Simulation summary

Q: What does r²SCAN give for La3Ni2Si3 (Cmcm)?
A: The electrons per atom (filled shells, Si 3p) is 3.0 and the band centre from the Fermi level (filled shells, Si 3p) is -2.29 eV.

Q: What does r²SCAN give for cubic InAuCuSc (F-43m)?
A: The reflectance (450 nm) is 44 %, the reflectance (550 nm) is 51 %, the reflectance (633 nm) is 60 % and the reflectance (650 nm) is 62 %.

Task: estimate the r²SCAN result for Au8Al2Sn (C2/m).
Answer: formation energy -0.17 eV per atom

Task: estimate the r²SCAN result for Rb2Mg(H2P2O7)2·2H2O (P-1).
Answer: energy above hull 0.0 meV/atom, cohesive energy 4.59 eV/atom and density 2.61 g/cm³

Q: What does PBEsol give for trigonal GeHf2Te3 (P-3m1)?
A: The lowest optical phonon at the zone centre (negative if imaginary) is 36.05 cm⁻¹.

Task: estimate the HSE06 with spin–orbit coupling result for negative charge carriers (e⁻) in orthorhombic CuBiLa2S5 (Pnma).
Answer: Seebeck coefficient at 600 K (doping 1e+18 per cm³) -648 μV/K, Seebeck coefficient at 600 K (doping 1e+19 per cm³) -450 μV/K, Seebeck coefficient at 600 K (doping 1e+20 per cm³) -252 μV/K and Seebeck coefficient at 600 K (doping 1e+21 per cm³) -76 μV/K

Task: estimate the HSE06 result for the point defect N_{O} in B1 MgO (remark: N_O(+4) may not be converged; shallow levels aren't counted).
Answer: highest stable charge 4 e

Task: estimate the r²SCAN+U result for tetragonal SnMnGeO6 (P4_2nm) (at 600 K).
Answer: lattice thermal conductivity within one 100 nm grain (a) 6.9 W/(m K), lattice thermal conductivity within one 100 nm grain (b) 6.9 W/(m K) and lattice thermal conductivity within one 100 nm grain (c) 7.3 W/(m K)

Task: estimate the PET-MAD-S 1.6 (machine-learned potential) result for trigonal Al2Ga2N3As (P3m1) (+1% biaxial strain in the (0001) plane).
Answer: lowest optical phonon at the zone centre (negative if imaginary) 81.22 cm⁻¹

Task: estimate the mBJ result for orthorhombic PbSn3SSe2Te (Pmm2) (remark: doubtful: so small a gap may close between the k-points).
Answer: calculated band gap 0.04 eV

Task: estimate the r²SCAN with spin–orbit coupling result for positive charge carriers (holes) in monoclinic MgBi2S4 (C2/m).
Answer: highest power factor over relaxation time (300 K) 6.8 ×10¹⁰ W/(m K² s), highest power factor over relaxation time (600 K) 13 ×10¹⁰ W/(m K² s) and highest power factor over relaxation time (900 K) 21 ×10¹⁰ W/(m K² s)

Task: estimate the r²SCAN+rVV10 result for triclinic C10H14MnO9 (P-1).
Answer: mean Bader basin volume (Mn) 10.0 Å³, mean Bader basin volume (H) 4.3 Å³, mean Bader basin volume (C) 8.3 Å³ and mean Bader basin volume (O) 15.3 Å³

Task: estimate the r²SCAN result for the (010) surface of ZnAlON (Pca21) (ending in ZnO over AlN).
Answer: surface energy 1.13 J/m²

Q: What does DD-r²SCANH with spin-orbit coupling give for MgIn10Se8S8 (R-3m)?
A: The excess of the least direct gap over the band gap by DD-r2SCANH is 0.04 eV.

Task: estimate the r²SCAN result for orthorhombic ScYLa4 (Cmmm).
Answer: elastic constant (C11) 40.6 GPa, elastic constant (C12) 22.6 GPa, elastic constant (C13) 19.5 GPa, elastic constant (C22) 45.7 GPa, elastic constant (C23) 22.9 GPa and elastic constant (C33) 40.0 GPa

Task: estimate the r²SCAN+rVV10 result for tetragonal PtSr3Ba (I4mm).
Answer: resistivity times mean free path along worst axis 70.2 ×10⁻¹⁶ Ω m²

Task: estimate the r²SCAN result for orthorhombic GaFe8Ge2 (Immm).
Answer: field gradient Vzz (Ga) 0.36 ×10²¹ V/m², field gradient's asymmetry (Ga) 0.79, quadrupole coupling size (Ga) 1.49 MHz, highest NQR line (Ga) 0.819 MHz, field gradient Vzz (Ge) -0.73 ×10²¹ V/m² and field gradient's asymmetry (Ge) 0.43

Q: What does r²SCAN+rVV10 shifted to the HSE06 gap give for monoclinic Sb2SeS2 (C2/m)?
A: The calculated onset above band gap is 0.08 eV, the onset of direct absorption at 10 per μm is 2.08 eV, the direct absorption at 589 nm is 10 per μm and the efficiency of an ideal solar cell 0.5 μm thick by direct absorption is 29.7 %.

Task: estimate the r²SCAN with spin–orbit coupling result for positive charge carriers (holes) in orthorhombic FeSi2 (Cmce) (remark: The undoped crystal's own electrons and holes change the coefficient by 10 μV/K or more up to 10¹⁹ per cm³ at 900 K, and the second set's often at heavier doping and lower temperature too. Those values hang on the gap, and on giving electrons and holes the same relaxation time. HSE06 gives these bands a gap of 1.60 eV).
Answer: Seebeck coefficient at 300 K (doping 1e+18 per cm³) 401 μV/K, Seebeck coefficient at 300 K (doping 1e+19 per cm³) 235 μV/K, Seebeck coefficient at 300 K (doping 1e+20 per cm³) 143 μV/K and Seebeck coefficient at 300 K (doping 1e+21 per cm³) 70 μV/K

Task: estimate the r²SCAN result for hexagonal BeLiRbF4 (P6_3).
Answer: mean electron effective mass 0.62 electron masses

Q: What does r²SCAN with spin–orbit coupling give for In4SiS4 (Cc) (remark: The undoped crystal's own electrons and holes change the coefficient by 10 μV/K or more up to 10¹⁸ per cm³ at 900 K, and the second set's often at heavier doping and lower temperature too. Those values hang on the gap, and on giving electrons and holes the same relaxation time. r2SCAN usually makes a gap too narrow. HSE06 gives these bands a gap of 1.18 eV)?
A: The undoped Seebeck coefficient (best conducting, 600 K) is 391 μV/K, the undoped Seebeck coefficient (best conducting, 900 K) is 280 μV/K, the undoped Seebeck coefficient (second, 600 K) is -292 μV/K, the undoped Seebeck coefficient (second, 900 K) is -227 μV/K, the undoped Seebeck coefficient (third, 600 K) is -157 μV/K and the undoped Seebeck coefficient (third, 900 K) is -129 μV/K.

Q: What does r²SCAN+rVV10 give for monoclinic KAs2 (C2/m)?
A: The mean electron effective mass is 0.21 electron masses.

Q: What does r²SCAN give for monoclinic OsGdSr2O6 (C2/m)?
A: The net magnetic moment is 0.00 μB per atom.

Q: What does r²SCAN+rVV10 give for trigonal VAlPbO5 (P3_1)?
A: The mean surface energy of the equilibrium shape is 0.63 J/m² and the flatness of the equilibrium shape is 1.

Q: What does r²SCAN with spin–orbit coupling give for chalcopyrite GaCuS2 (I-42d)?
A: The undoped conductivity over relaxation time (a, 900 K) is 0.0028 ×10¹⁸ per Ω m s and the undoped conductivity over relaxation time (c, 900 K) is 0.0030 ×10¹⁸ per Ω m s.

Q: What does r²SCAN give for ScZr4Co5 (P4/mmm)?
A: The bulk modulus is 125 GPa.

Q: What does r²SCAN give for orthorhombic USeS (Pnma)?
A: The field gradient Vzz (Se) is -6.00 ×10²¹ V/m², the field gradient's asymmetry (Se) is 0.26, the field gradient Vzz (S) is 1.08 ×10²¹ V/m², the field gradient's asymmetry (S) is 0.09, the quadrupole coupling size (S) is 1.81 MHz and the highest NQR line (S) is 0.907 MHz.

Q: What does HSE06 give for trigonal Th2SiH2S (P-3m1)?
A: The calculated least direct gap is 0.49 eV.

Task: estimate the Boltzmann equation in r²SCAN+U result for cubic Cu2O (Pn-3m) (temperature: 300, grain: 50).
Answer: mean lattice thermal conductivity at 300 K by the Boltzmann equation in r2SCAN+U 2.96 W/(m K), lattice thermal conductivity in its worst direction at 300 K by the Boltzmann equation in r2SCAN+U 2.96 W/(m K), ratio of the best direction's lattice thermal conductivity to the worst's at 300 K by the Boltzmann equation in r2SCAN+U 1.00, mean width of the phonons, as a share of their frequency, at 300 K by the Boltzmann equation in r2SCAN+U 4.95 %, share of the lattice thermal conductivity that is tunnelling between modes at 300 K by the Boltzmann equation in r2SCAN+U 8.33 % and mean lattice thermal conductivity in r2SCAN+U at 300 K in grains of 50 nm 2.6 W/(m K)
Experimentally, Cu2O (Pn-3m) has a thermal conductivity of 5.58 W/(m K) (cuprite, 299 K).

Task: estimate the r²SCAN+U result for trigonal U2Ca4O9 (P-3c1).
Answer: formation energy -3.45 eV per atom

Q: What does PBEsol give for Ba2HgO3 (R-3m)?
A: The lowest optical phonon at the zone centre (negative if imaginary) is 48.51 cm⁻¹, the mean electronic relative permittivity is 4.085, the mean lattice thermal conductivity at 300 K is 2.109 W/(m K), the lattice thermal conductivity across the c axis at 300 K is 1.845 W/(m K), the lattice thermal conductivity along the c axis at 300 K is 2.636 W/(m K) and the mean lattice thermal conductivity at 300 K with a single isotope of each element is 2.113 W/(m K).

Q: What does r²SCAN give for the neutral point defect V_{P} in hexagonal NiWP2 (P6_3/mmc) (P-rich)?
A: The unrelaxed formation energy is 2.49 eV and the change of net moment is 0.0 μB.